RbSnH2 (space group C2) by DFT-PBEsol -> unit cell volume (16 atoms) 444.6 Å³
Fe₅Al₄Si (space group P4/mmm, #123) by DFT (r2SCAN) -> unit cell volume 120.7 Å³, number of atoms in the cell 10, volume per atom 12.07 Å³
Cu₉Mg₂GaSn₄Te₁₆ (space group P4̄, #81) by r2SCAN+rVV10 -> volume of the unit cell (Z = 1) 919.0 Å³
In₃B₄ (space group C2/m, #12) by DFT (r2SCAN) -> unit cell volume 1389 Å³, number of atoms in the cell 84, volume per atom 16.54 Å³
Mn₃Fe₃Ga₂ (space group Amm2, #38) by SevenNet-0 (machine-learned potential) -> unit cell volume (Z = 2) 192.2 Å³, volume per atom 12.01 Å³
Li₂Pd₂H (space group P4/mmm, #123) by r2SCAN+rVV10 -> cell volume 56.65 Å³, number of atoms in the cell 5
BaCu (space group P63/mmc) by PBE+SOC -> unit-cell volume 288.7 Å³, number of atoms in the cell 8
ScRuCuSn (space group F-43m) by LAK -> cell volume V (16 atoms) 272.5 Å³
BaSrCa₂Si₂O₈ (space group P3̄, #147) by DFT (r2SCAN) -> cell volume V 208.2 Å³, number of formula units Z 1
InBiTe₂ (space group R3m, #160) by DFT (r2SCAN) -> volume of the unit cell (hexagonal axes, 12 atoms) 426.7 Å³, volume per atom 35.56 Å³
SrNiAs₂ (space group Cmcm, #63) by DFT (r2SCAN) -> cell volume V (16 atoms) 319.8 Å³
BaAg₂Ge₃ (space group P6/mmm, #191) by r2SCAN+D3(BJ)-ATM -> unit cell volume (Z = 1) 132.0 Å³, volume per atom 22.01 Å³
LaCaNiCu (space group Amm2, #38) by PET-OMat-S (machine-learned potential) -> unit cell volume (8 atoms) 186.4 Å³
Pd₅Au₂Cu (space group I4/mmm, #139) by WC -> cell volume V (16 atoms) 237.3 Å³
Sc2AsS (space group P63/mmc) by DFT (r2SCAN) -> volume of the conventional unit cell (Z = 2) 155.3 Å³
CeRhAs (space group Pnma, #62) by PET-OMat-S+D3(BJ) (machine-learned potential) -> conventional cell volume 229.4 Å³, number of atoms in the cell 12